Simulation summary

- YRhP (Pnma): BEEF-vdW unit-cell volume 208.3 Å³, number of atoms in the cell 12
- PdRb$_{2}$F$_{3}$Br (Amm2, orthorhombic): optB88-vdW unit-cell volume 315.4 Å³, number of formula units Z 2
- Pb$_{2}$PtSr$_{5}$ (Fmmm, orthorhombic): r²SCAN unit-cell volume 2303 Å³, number of atoms in the cell 64
- TcMoHf$_{2}$ (Fm$\bar{3}$m, cubic): r²SCAN unit-cell volume (Z = 4) 281.6 Å³
- InZrSc$_{2}$ (P4/mmm, tetragonal): AM05 unit-cell volume 89.54 Å³, number of formula units Z 1, volume per atom 22.38 Å³
- BaNa$_{2}$O (P4/nmm, tetragonal): r²SCAN unit-cell volume 234.0 Å³, number of formula units Z 2, volume per atom 29.25 Å³
- Sr5CaAg4In2 (C2/m): PBEsol unit-cell volume (24 atoms) 689.6 Å³
- RbPSSe2 (Immm): r²SCAN unit-cell volume (20 atoms) 618.9 Å³, volume per atom 30.94 Å³
- PbBaI (R$\bar{3}$m, rhombohedral): rVV10 unit-cell volume (hexagonal axes, 18 atoms) 794.4 Å³, volume per atom 44.13 Å³
- Ir$_{2}$RhSc$_{3}$Ge$_{3}$ (Amm2, orthorhombic): r²SCAN unit-cell volume (18 atoms) 296.2 Å³
- MgAgKTe$_{2}$ (I$\bar{4}$m2, tetragonal): r2SCAN+rVV10 unit-cell volume 302.4 Å³, number of atoms in the cell 10, volume per atom 30.24 Å³
- Mo$_{2}$V$_{7}$ (C2/m, monoclinic): PET-OMAD-S (machine-learned potential) unit-cell volume (Z = 2) 242.0 Å³, volume per atom 13.45 Å³